First-principles data

| Crystal | Space group | Case | Method | Remark | Result |
|---|---|---|---|---|---|
| Hf3Sn | I4/mmm | - | DFT-r2SCAN | - | permittivity at 633 nm (ε1) 2.0; permittivity at 633 nm (ε2) 18 |
| C6FI2N3O6 | C2 | +1% uniaxial strain along [001] | r2SCAN+D3(BJ) | - | computed smallest direct gap 2.295 eV |
| RuAsP | Pmn2_1 | O-on-P substitution (O_P), in the growth environment that most promotes this defect | r2SCAN with HSE06 band edges | - | formation energy with Fermi level in mid gap 2.48 eV |
| Li2O2 | P-62m | Cl-on-O substitution (Cl_O), 2e site (0, 0, 0.31) | r2SCAN with HSE06 band edges | - | zero phonon line (electron capture at charge 0) 2.69 eV; relaxation energy (electron capture at charge 0) 1.75 eV; mean phonon energy (electron capture at charge 0) 68 meV; lower bound on the Huang Rhys factor (electron capture at charge 0) 25.9; classical barrier to nonradiative capture (electron capture at charge 0) 0.12 eV |
| KNaS | Pnma | vacancy on the K sublattice (V_K) | r2SCAN with HSE06 band edges | further charges may be stable | emission width at 300 K (electron capture at charge 0) 0.44 eV |
| CaMgAg | C2/m | - | DFT-r2SCAN | - | absorption of a small sphere in water (400 to 700 nm) 32 μm²/μm³; absorption of a small sphere in water (700 to 1350 nm) 3.2 μm²/μm³ |
| Rb3Fe2I8 | P1 | - | r2SCAN+U+rVV10 | - | nearest neighbours (Fe–I) 2.53 Å; nearest neighbours (Rb–I) 3.56 Å |
| HgIn2S4 | Fd-3m | holes | r2SCAN with spin–orbit coupling | The undoped crystal's own electrons and holes change the coefficient by 10 μV/K or more up to 10¹⁹ per cm³ at 900 K, and the second set's often at heavier doping and lower temperature too. Those values hang on the gap, and on giving electrons and holes the same relaxation time. r2SCAN usually makes a gap too narrow. HSE06 gives these bands a gap of 1.42 eV | highest power factor over relaxation time (300 K) 36 ×10¹⁰ W/(m K² s); highest power factor over relaxation time (600 K) 47 ×10¹⁰ W/(m K² s); highest power factor over relaxation time (900 K) 57 ×10¹⁰ W/(m K² s) |